Formula & Method & Result \\
\hline
MoS2 on WSe2 & HSE06 with r2SCAN's spin-orbit shift & calculated energy gap of WSe2 1.720 eV; calculated energy gap of MoS2 2.074 eV \\
vertical HfSe2/Mo0.5W0.5S2 heterostructure of monolayers & HSE06 with r2SCAN's spin-orbit shift & calculated energy gap of Mo0.5W0.5S2 2.05 eV; calculated energy gap of HfSe2 1.13 eV \\
vertical HfSeS/BiITe heterostructure of monolayers & HSE06 with r2SCAN's spin-orbit shift & calculated energy gap of BiITe 1.17 eV; calculated energy gap of HfSeS 1.41 eV \\
vertical Bi2Te3/PtS2 heterostructure of monolayers & HSE06 with r2SCAN's spin-orbit shift & calculated energy gap of PtS2 2.62 eV \\